Q: What does DFT (PBEsol) give for zinc-blende cadmium(II) selenide (No. 216)?
A: The unit cell volume (8 atoms) is 225.9 Å³ and the volume per atom is 28.24 Å³.

Task: estimate the PET-OMAD-S (machine-learned potential) result for BaAgCdGe2 (F222).
Answer: cell volume (Z = 4) 460.9 Å³

Q: What does SevenNet-l3i5 (machine-learned potential) give for Pb2AsTaO6 (Fm-3m)?
A: The unit cell volume is 563.9 Å³ and the number of atoms in the cell is 40.

Q: What does revPBE give for Sc2Ru3Pd3C2 (P-4m2)?
A: The volume of the unit cell (Z = 1) is 142.5 Å³ and the volume per atom is 14.25 Å³.

Task: estimate the DFT (PBEsol) result for trigonal calcium digermanide (No. 164).
Answer: unit-cell volume (Z = 1) 67.55 Å³ and volume per atom 22.52 Å³

Task: estimate the r2SCAN-L result for tetragonal YCuGa$_{5}$ (No. 123).
Answer: volume of the conventional unit cell 125.7 Å³ and number of formula units Z 1

Q: What does DFT (r2SCAN) give for Ac3O4 (P-31m)?
A: The cell volume (Z = 2) is 284.9 Å³.

Task: estimate the DFT (r2SCAN) result for tetragonal Ta$_{4}$CrMn (No. 123).
Answer: unit cell volume 93.90 Å³, number of atoms in the cell 6 and volume per atom 15.65 Å³

Q: What does DFT (LDA) give for In2BiP (P-4m2)?
A: The conventional cell volume is 119.9 Å³, the number of formula units Z is 1 and the volume per atom is 29.98 Å³.

Task: estimate the PBE+D3(BJ) result for trigonal ordered In$_{0.5}$Ga$_{0.5}$Se$_{0.5}$Te$_{0.5}$ (No. 156).
Answer: volume of the conventional unit cell 236.1 Å³ and number of atoms in the cell 8

Task: estimate the EAM (force field) result for monoclinic Fe$_{2}$Ni$_{5}$ (No. 12).
Answer: unit cell volume (14 atoms) 147.5 Å³

Task: estimate the DFT (r2SCAN) result for Cd2PdO4 (P4122).
Answer: unit cell volume (28 atoms) 370.4 Å³ and volume per atom 13.23 Å³